Computed values

Task: estimate the r²SCAN result for ScBi2O4I (P4/mmm, #123).
Answer: electron density of states mass 0.25 m_e, effective density of conduction states at 300 K 3.1e+18 per cm³, distance to the next conduction band 1.56 eV, hole mass 0.66 m_e, hole density of states mass 3.1 m_e and effective density of valence states at 300 K 1.4e+20 per cm³

Q: What does r²SCAN give for Tb2SrS4 (Pnma, #62) (at T = 300 K)?
A: The frequency below which heat is carried in 100 nm grains (50%) is 52 cm-1 and the frequency below which heat is carried in 100 nm grains (90%) is 119 cm-1.

Task: estimate the HSE06 + spin-orbit coupling result for hole carriers in SnCdAg2SeS3 (Cm, #8).
Answer: Seebeck coefficient at 600 K (doping 1e+18 per cm³) 638 μV/K, Seebeck coefficient at 600 K (doping 1e+19 per cm³) 441 μV/K, Seebeck coefficient at 600 K (doping 1e+20 per cm³) 259 μV/K and Seebeck coefficient at 600 K (doping 1e+21 per cm³) 127 μV/K

Q: What does r²SCAN give for AuCoHf4P2 (Pm, #6)?
A: The states at the Fermi level per eV per atom of its element (Hf 5d) is 0.50, the states at the Fermi level per eV per atom of its element (Co 3d) is 0.48, the states at the Fermi level per eV per atom of its element (Au 5d) is 0.072 and the states at the Fermi level per eV per atom of its element (P 3p) is 0.070.

Task: estimate the PBEsol + spin-orbit coupling result for A15 IrV3 (Pm-3n, #223).
Answer: superconducting temperature at other mu star (0.10) 0.35 K and superconducting temperature at other mu star (0.16) 0.00 K

Q: What does r²SCAN give for IrMgGe (Pnma, #62)?
A: The mean Bader basin volume (Mg) is 5.8 Å³, the mean Bader basin volume (Ir) is 25.7 Å³ and the mean Bader basin volume (Ge) is 17.5 Å³.

Q: What does r²SCAN+rVV10 shifted to the HSE06 gap give for C2N3S3 (P2_1/c, #14)?
A: The onset of direct absorption at 10 per μm is 1.69 eV and the efficiency of an ideal solar cell 0.5 μm thick by direct absorption is 23.3 %.

Q: What does r²SCAN give for AgSr (Pnma, #62)?
A: The reflectance (450 nm) is 61 %, the reflectance (550 nm) is 59 %, the reflectance (633 nm) is 66 % and the reflectance (650 nm) is 66 %.

Q: What does r²SCAN give for TiNiRuRh (Pmmm)?
A: The states at the Fermi level per eV per atom of its element (Ti 3d) is 0.59, the states at the Fermi level per eV per atom of its element (Ni 3d) is 0.56, the states at the Fermi level per eV per atom of its element (Ru 4d) is 1.25 and the states at the Fermi level per eV per atom of its element (Rh 4d) is 0.62.

Q: What does WC give for ScRh2NiB (P4/mmm)?
A: The lowest optical phonon at the zone centre (negative if imaginary) is 115.0 cm⁻¹.

Task: estimate the r²SCAN+rVV10 result for PtGeS3 (C2/m, #12).
Answer: bulk over shear modulus 2.06, longitudinal sound speed 3.03 km/s, transverse sound speed 1.64 km/s, mean sound speed 1.83 km/s, Debye temperature 196 K and minimum lattice thermal conductivity 0.45 W/(m K)

Task: estimate the r²SCAN+rVV10 result for VAgSrTe3 (P2_1/m, #11).
Answer: volume 27.4 Å³/atom

Task: estimate the r²SCAN result for RhRuY (Imma, #74).
Answer: field gradient Vzz (Y) -2.22 ×10²¹ V/m², field gradient's asymmetry (Y) 0.63, field gradient Vzz (Ru) 9.40 ×10²¹ V/m², field gradient's asymmetry (Ru) 0.45, quadrupole coupling size (Ru) 105 MHz and highest NQR line (Ru) 30.2 MHz

Task: estimate the r²SCAN with HSE06 band edges result for a missing S atom in Al2Ag2SeS3 (C2, #5) (Wyck. 4c, x/a = 0.25, y/b = 0.27, z/c = 0.7).
Answer: emission width at 300 K (hole capture at charge -1) 0.33 eV

Task: estimate the r²SCAN result for the (100) surface of tausonite (strontium titanate).
Answer: surface energy 1.35 J/m2

Q: What does r²SCAN shifted to the HSE06 gap give for PtBaO2 (Cmcm, #63)?
A: The calculated onset above band gap is 0.00 eV, the onset of direct absorption at 10 per μm is 3.78 eV and the efficiency of an ideal solar cell 0.5 μm thick by direct absorption is 25.0 %.

Q: What does r²SCAN with HSE06 band edges give for a Be-for-B substitution in YBO2Se (Cmc2_1, #36) (under the most favorable growth conditions for the defect)?
A: The formation energy with Fermi level in mid gap is 0.86 eV.

Q: What does HSE give for Hf2NaN3 (P-3m1, #164) (-0.5% biaxial strain parallel to (0001))?
A: The strain normal to the (0001) plane is 0.169 %.

Q: What does r²SCAN give for Mo14TiHf (Cmmm, #65)?
A: The energy of formation is -0.05 eV/atom.

Task: estimate the MACE-MPA-0+D3(BJ) (machine-learned potential) result for GaAlSe3 (Cmc21).
Answer: volume 22.9 Å³/atom

Q: What does r²SCAN+U give for Ra2YWO6 (R-3m)?
A: The energy above hull is 0.0 meV/atom and the density is 8.87 g/cm³.

Q: What does r²SCAN+rVV10 give for C9H9FN2O (P-1, #2)?
A: The elastic constant (C45) is 3.4 GPa, the elastic constant (C46) is 3.6 GPa and the elastic constant (C56) is 4.1 GPa.

Q: What does optB86b-vdW give for Ir3Cr (Pm-3m, #221) (under uniaxial strain of +3% in the [111] direction)?
A: The volume is 14.0 Å³/atom.

Q: What does DFT-LDA give for YIn3Sc2Sb6 (P3m1, #156)?
A: The density of states within about 0.4 eV of the Fermi level is 0.477 states/eV per atom.